DFT results

r2SCAN+U gives FeVF7 (Imma) a cell volume (Z = 4) of 513.4 Å³.
GGA-PBEsol predicts that InSn5 intermetallic (Cmmm) (remark: doubtful: it relaxed to a cell whose proportions differ from the given one's by over 8%) has a cell volume of 315.1 Å³ and a number of atoms in the cell of 12.
rev-vdW-DF2 gives sodium terbium oxide (NaTbO2) (I41/amd) a unit cell volume (16 atoms) of 221.0 Å³.
PET-OMAD-S (machine-learned potential) predicts that tungsten aluminum silicide (W2AlSi3) (P4mm) has a volume of the conventional unit cell of 82.52 Å³ and a number of formula units Z of 1.
r²SCAN predicts that francium gold bromide (Fr5AuBr4) (I4/mmm) has a unit cell volume (Z = 2) of 1035 Å³ and a volume per atom of 51.73 Å³.
HSE06 gives In3AlAs4 (R3m) a cell volume V (hexagonal axes, 24 atoms) of 648.7 Å³.
r2SCAN+U predicts that sodium lithium molybdenum oxide (Na2Li2MoO4) (P-1) has a volume of the unit cell of 103.0 Å³ and a number of atoms in the cell of 9.
r2SCAN+rVV10 gives potassium strontium neptunium sulfide (K2SrNpS4) (P2/m) a unit-cell volume of 219.7 Å³, a number of formula units Z of 1 and a volume per atom of 27.46 Å³.